[r²SCAN+SOC] Si2Se (Cmcm) (remark: The undoped crystal's own electrons and holes change the coefficient by 10 μV/K or more up to 10¹⁹ per cm³ at 300 K, up to 10²⁰ at 600 K and up to 10²⁰ at 900 K, and the second set's often at heavier doping and lower temperature too. Those values, of which some even have their sign reversed, hang on the gap, and on giving electrons and holes the same relaxation time. r2SCAN usually makes a gap too narrow. HSE06 gives these bands a gap of 0.50 eV): Sc (undoped, 300 K) = -228 μV/K, Sc (undoped, 600 K) = -164 μV/K, Sc (undoped, 900 K) = -139 μV/K